Simulation summary

| Formula | Functional | Remark | VBO (film − the substrate) [eV] | CBO (film − the substrate) [eV] |
|---|---|---|---|---|
| ErAuSn(110) on top of InGaAs2(112) [zincblende (110)] | r2SCAN+rVV10 with HSE06 band edges | 4f levels left out | 0.63 | 0.10 |
| AlSb(110) on top of CdZnTe2(112) [zincblende (110)] | r2SCAN+rVV10 | not checked against measurements | 0.27 | 0.41 |